First-principles data

We ran DFT-HSE06 on a Ga vacancy adjacent to Sn replacing Ga (VGa–SnGa) in β-gallium oxide (remark: Sn_Ga–v_Ga can rearrange into a lower defect) and found that its net spin moment (charge 0) is 2 μB and its net spin moment (charge -2) is 0 μB. We ran DFT-HSE06 on F replacing O (FO) in anatase titanium dioxide and found that its net spin moment (charge +1) is 0 μB. When an O interstitial adjacent to F replacing O (O_i–F_O) in alpha-alumina is calculated with DFT-HSE06 (remark: the host may rearrange around F_O–O_i(+1)), the net spin moment (charge +1) is 0 μB. When S replacing C adjacent to P replacing C (SC–PC) in 4H-silicon carbide (#186) is calculated with DFT-HSE06, the net spin moment (charge +3) is 0 μB, the net spin moment (charge +2) is 1 μB, the net spin moment (charge +1) is 0 μB and the net spin moment (charge 0) is 1 μB.